1. VRuIr₆ in #123: AM05 mean density of states in a window of roughly ±0.2 eV centred on E_F 0.859 states/eV per atom
2. MoCoNi2, (001) film, about 8 Å thick ({0001} on the underlying hexagonal axes), with Pt for the outermost Co: HSE06 mean density of states in a window of roughly ±0.2 eV centred on E_F 0.478 states/eV per atom
3. Ba3Sr3Mg2 in Immm, (010) surface, 8.9 Å film: HSE06 mean density of states in a window of roughly ±0.2 eV centred on E_F 1.103 states/eV per atom
4. Ti₂CoPd₃Ge₃ in #38: SOGGA mean density of states in a window of roughly ±0.2 eV centred on E_F 0.826 states/eV per atom, spin polarisation of the electronic states near the Fermi level 8.63 %, maximum local spin moment 1.050 μ_B
5. LaCo₃Pd₂ in #65, -2% [010] uniaxial strain: HISS mean density of states in a window of roughly ±0.2 eV centred on E_F 0.288 states/eV per atom, spin polarisation of the electronic states near the Fermi level -9.81 %, maximum local spin moment 2.243 μ_B, elastic strain energy 2.940 meV per atom, uniaxial stress (tension positive) -2.598 GPa
6. Y₂CuZnP₂O₂ in #115, at the lattice parameters of Y₂CuZnAs₂O₂: r2SCAN mean density of states in a window of roughly ±0.2 eV centred on E_F 0.197 states/eV per atom
7. BaRu₃Cu₂ in #191: TM mean density of states in a window of roughly ±0.2 eV centred on E_F 1.161 states/eV per atom
8. Si3C in Imm2, -4.5% biaxial strain in the (001) plane, other dimensions held: PBEsol mean density of states in a window of roughly ±0.2 eV centred on E_F 0.260 states/eV per atom, elastic strain energy 48.02 meV per atom, mean in-plane stress (negative in compression) -12.42 GPa
9. AuCu₄In₃ in #156: PBEsol mean density of states in a window of roughly ±0.2 eV centred on E_F 0.337 states/eV per atom
10. InGeTe₂ in #166, biaxially strained by +3% in the (0001) plane, cell otherwise fixed: rev-vdW-DF2 mean density of states in a window of roughly ±0.2 eV centred on E_F 0.511 states/eV per atom, average Fermi velocity 6.473 10⁵ m/s, elastic strain energy 14.93 meV per atom, mean in-plane stress (negative in compression) 2.474 GPa
11. VTi₂SiC₄ in #156, -1% [112̄0] uniaxial strain: HSE06 mean density of states in a window of roughly ±0.2 eV centred on E_F 0.199 states/eV per atom, elastic strain energy 0.987 meV per atom, uniaxial stress (tension positive) -2.689 GPa
12. CoNiSi₂ in #26: HSE06 mean density of states in a window of roughly ±0.2 eV centred on E_F 0.159 states/eV per atom
13. Co₃Cu(110) surface in #123, 8.7-Å-thick slab: LDA mean density of states in a window of roughly ±0.2 eV centred on E_F 1.231 states/eV per atom, spin polarisation of the electronic states near the Fermi level -74.72 %, maximum local spin moment 1.719 μ_B
14. Nb2Ti3Cu4 in P-3m1: rSCAN mean density of states in a window of roughly ±0.2 eV centred on E_F 1.288 states/eV per atom
15. Sr₂CuPd₃P₄ in #115, (001) plane strained biaxially by -1.5%: LDA (remark: doubtful) mean density of states in a window of roughly ±0.2 eV centred on E_F 0.334 states/eV per atom
16. LuAu₂ in #191: PBEsol mean density of states in a window of roughly ±0.2 eV centred on E_F 0.621 states/eV per atom, average Fermi velocity 5.925 10⁵ m/s